Simulation summary

Cd(CH4N2S)2(SCN)2·2H2O (P-1) / r²SCAN+rVV10 / calculated least direct gap 4.04 eV
BaIn2P2 (P21/c) / DFT-HSE06 / calculated least direct gap 1.82 eV / calculated band gap with spin-orbit coupling 1.67 eV
Na5CmO5 (C2/m) / DFT-HSE06 / calculated least direct gap 0.60 eV
Cs2Li2RhO4 (cesium lithium rhodium oxide) (Immm) / DFT-HSE06 / calculated least direct gap 1.87 eV